When interstitial C in amorphous HfAl2O5 (mean over sites) is calculated with HSE06 (remark: this method failed its lab check; a learned potential made the glass), the (0/-2) charge transition level above the VBM is 3.70 eV, the (0/-2) charge transition level below the CBM is 2.03 eV, the (-2/-4) charge transition level above the VBM is 4.18 eV, the (-2/-4) charge transition level below the CBM is 1.55 eV, the (+2/-1) charge transition level above the VBM is 3.66 eV and the (+2/-1) charge transition level below the CBM is 2.07 eV. When an oxygen monovacancy in KPO<sub>3</sub> (P2<sub>1</sub>/c) (Wyck. 4e, frac. coords [0.27, 0.55, 0.03]) is calculated with DD-RSH-CAM (remark: further charges may be stable), the (+2/0) charge transition level above the VBM is 5.27 eV and the (+2/0) charge transition level below the CBM is 5.11 eV. When fluorine-site oxygen in C<sub>15</sub>H<sub>13</sub>F (Cc) is calculated with DD-RSH-CAM, the (+1/0) charge transition level above the VBM is 0.78 eV, the (+1/0) charge transition level below the CBM is 5.05 eV, the (0/-1) charge transition level above the VBM is 3.50 eV and the (0/-1) charge transition level below the CBM is 2.32 eV. When magnesium-site manganese in diopside (CaMgSi<sub>2</sub>O<sub>6</sub>) (C2/c) is calculated with r2SCAN with HSE06 band edges, the (+2/+1) charge transition level above the VBM is 1.59 eV, the (+2/+1) charge transition level below the CBM is 5.42 eV, the (+1/0) charge transition level above the VBM is 2.93 eV and the (+1/0) charge transition level below the CBM is 4.08 eV. When indium-site tin in In<sub>2</sub>AsP (P-4m2) is calculated with r2SCAN+rVV10 with HSE06 band edges, the (+1/0) charge transition level above the VBM is 0.88 eV and the (+1/0) charge transition level below the CBM is 0.01 eV. When phosphorus-site carbon in ZnGeAsP (Cc) is calculated with r2SCAN with HSE06 band edges, the (0/-1) charge transition level above the VBM is 0.03 eV and the (0/-1) charge transition level below the CBM is 1.58 eV. When Yb on Hf's site in amorphous HfO2 (mean over sites) is calculated with HSE06 (remark: this method failed its lab check; a learned potential made the glass), the (0/-1) charge transition level above the VBM is 0.93 eV, the (0/-1) charge transition level below the CBM is 4.69 eV, the (-1/-2) charge transition level above the VBM is 4.93 eV and the (-1/-2) charge transition level below the CBM is 0.69 eV. When nitrogen-site phosphorus in γ-Ge<sub>3</sub>N<sub>4</sub> is calculated with r2SCAN with HSE06 band edges (remark: further charges may be stable), the (0/-2) charge transition level above the VBM is 3.42 eV and the (0/-2) charge transition level below the CBM is 0.02 eV. We ran HSE06 on Sc on Mg's site next to a vacancy of Mg in MgO (Fm-3m) and found that its (+2/+1) charge transition level above the VBM is 0.04 eV, its (+2/+1) charge transition level below the CBM is 6.50 eV, its (+1/0) charge transition level above the VBM is 0.38 eV, its (+1/0) charge transition level below the CBM is 6.16 eV, its (0/-1) charge transition level above the VBM is 0.74 eV and its (0/-1) charge transition level below the CBM is 5.80 eV. We ran HSE06 on copper-site chromium in SrCu<sub>2</sub>GeS<sub>4</sub> (P3<sub>2</sub>21) and found that its (+1/0) charge transition level above the VBM is 1.06 eV and its (+1/0) charge transition level below the CBM is 1.33 eV. When nitrogen-site bromine in beta-Si<sub>3</sub>N<sub>4</sub> (2c position, (x, y, z) = (1/3, 2/3, 0.25)) is calculated with DD-RSH-CAM (remark: further charges may be stable), the (+2/+1) charge transition level above the VBM is 3.19 eV, the (+2/+1) charge transition level below the CBM is 3.73 eV, the (+1/0) charge transition level above the VBM is 3.83 eV and the (+1/0) charge transition level below the CBM is 3.08 eV. When the germanium-nitrogen pair (Ge<sub>Al</sub>–N<sub>O</sub>) in α-Al<sub>2</sub>O<sub>3</sub> (R-3c) is calculated with PBE0 (remark: Ge_Al–N_O(+4) may not be converged), the (+4/+2) charge transition level above the VBM is 0.90 eV. We ran HSE06 on Cl on S's site in DyPS4 (I41/acd) (site 32g at 0.09 0.11 0.0) (remark: 4f levels left out) and found that its (+1/-1) charge transition level above the VBM is 1.84 eV and its (+1/-1) charge transition level below the CBM is 1.37 eV. We ran PBE0 on indium-site tungsten in InGaZnO<sub>4</sub> (P2/m) (compositionally ordered alloy) and found that its (+2/+1) charge transition level above the VBM is 2.97 eV. When Ni on Sn's site in AgCuZnSnSe4 (I-4) is calculated with r2SCAN+rVV10 with HSE06 band edges (remark: further charges may be stable), the (0/-1) charge transition level above the VBM is 0.31 eV and the (0/-1) charge transition level below the CBM is 0.48 eV. When tin-site germanium in tetragonal rutile SnO<sub>2</sub> is calculated with r2SCAN with HSE06 band edges, the (+1/0) charge transition level above the VBM is 0.35 eV and the (+1/0) charge transition level below the CBM is 2.49 eV. We ran r²SCAN on the fluorine-gallium pair (F<sub>O</sub>–Ga<sub>Sn</sub>) in α-SnO (P4/nmm) and found that its (+2/0) charge transition level above the VBM is -0.05 eV. When zirconium-site aluminum in CuInZrSe<sub>3</sub> (Cmcm) is calculated with HSE06, the (0/-1) charge transition level above the VBM is 0.00 eV and the (0/-1) charge transition level below the CBM is 0.79 eV. We ran HSE06 on a substitutional Al impurity at the Zn site in KZn4P3 (potassium zinc phosphide) (No. 166) (6c site (0, 0, 0.41)) (remark: further charges may be stable) and found that its (+1/0) charge transition level above the VBM is 1.20 eV and its (+1/0) charge transition level below the CBM is 0.00 eV. We ran HSE06 on the aluminum-nitrogen pair (Al<sub>Y</sub>–N<sub>O</sub>) in cubic Y<sub>2</sub>O<sub>3</sub> and found that its (0/-1) charge transition level above the VBM is 2.79 eV and its (0/-1) charge transition level below the CBM is 2.87 eV. We ran HSE06 on arsenic-site silicon in orthorhombic As<sub>2</sub>O<sub>5</sub> (site at 0.12 0.03 0.28, multiplicity 4, Wyckoff letter a) (remark: further charges may be stable) and found that its (0/-1) charge transition level above the VBM is 0.76 eV and its (0/-1) charge transition level below the CBM is 3.01 eV. When a barium interstitial in rock-salt BaO is calculated with HSE06 (remark: further charges may be stable), the (+2/+1) charge transition level above the VBM is 3.32 eV, the (+2/+1) charge transition level below the CBM is 0.00 eV, the (+1/0) charge transition level above the VBM is 3.32 eV and the (+1/0) charge transition level below the CBM is 0.00 eV. When indium-site tin in brownmillerite-type Sr<sub>2</sub>In<sub>2</sub>O<sub>5</sub> (site at 0 0 0.49, multiplicity 4, Wyckoff letter a) is calculated with DD-RSH-CAM, the (+1/0) charge transition level above the VBM is 3.53 eV and the (+1/0) charge transition level below the CBM is 0.03 eV. When scandium-site magnesium in ScVO<sub>4</sub> (Cmcm) is calculated with DD-RSH-CAM (remark: further charges may be stable), the (0/-1) charge transition level above the VBM is 1.97 eV and the (0/-1) charge transition level below the CBM is 4.28 eV. We ran r2SCAN with HSE06 band edges on Bi on Nd's site in NdBi2O4I (P4/mmm) (remark: further charges may be stable; 4f levels left out) and found that its (+2/+1) charge transition level above the VBM is 0.22 eV, its (+2/+1) charge transition level below the CBM is 1.82 eV, its (+1/0) charge transition level above the VBM is 0.24 eV and its (+1/0) charge transition level below the CBM is 1.80 eV. When an yttrium interstitial in YOF (Pnma) is calculated with r2SCAN with HSE06 band edges, the (0/-1) charge transition level above the VBM is 5.93 eV and the (0/-1) charge transition level below the CBM is 0.72 eV. We ran DD-RSH-CAM on interstitial Bi in LaBiO4 (C2/c) and found that its (+3/+1) charge transition level above the VBM is 2.65 eV and its (+3/+1) charge transition level below the CBM is 0.78 eV. We ran DD-RSH-CAM on oxygen-site fluorine in SrO<sub>2</sub> (C2/c) and found that its (+1/0) charge transition level above the VBM is 2.56 eV, its (+1/0) charge transition level below the CBM is 5.08 eV, its (0/-1) charge transition level above the VBM is 3.46 eV and its (0/-1) charge transition level below the CBM is 4.18 eV. When a sulfur antisite on the gallium site in Y<sub>3</sub>GaS<sub>6</sub> (Cmc2<sub>1</sub>) is calculated with r2SCAN with HSE06 band edges, the (+3/+2) charge transition level above the VBM is 0.01 eV, the (+3/+2) charge transition level below the CBM is 3.08 eV, the (+2/+1) charge transition level above the VBM is 0.27 eV, the (+2/+1) charge transition level below the CBM is 2.83 eV, the (0/-1) charge transition level above the VBM is 1.06 eV and the (0/-1) charge transition level below the CBM is 2.03 eV. We ran r2SCAN with HSE06 band edges on an interstitial hydrogen atom in Li<sub>2</sub>CaGeO<sub>4</sub> (I-42m) and found that its (+1/-1) charge transition level above the VBM is 4.32 eV and its (+1/-1) charge transition level below the CBM is 1.86 eV. When K vacancy in KDyS2 (R-3m) is calculated with r2SCAN+rVV10 with HSE06 band edges (remark: 4f levels left out), the (+1/0) charge transition level above the VBM is 0.23 eV, the (+1/0) charge transition level below the CBM is 2.99 eV, the (0/-1) charge transition level above the VBM is 0.34 eV and the (0/-1) charge transition level below the CBM is 2.88 eV. When a molybdenum antisite on the lutetium site in Lu<sub>2</sub>Mo<sub>3</sub>O<sub>12</sub> (Pbcn) is calculated with r2SCAN with HSE06 band edges, the (+2/+1) charge transition level above the VBM is 2.43 eV, the (+2/+1) charge transition level below the CBM is 3.06 eV, the (+1/0) charge transition level above the VBM is 3.21 eV and the (+1/0) charge transition level below the CBM is 2.27 eV.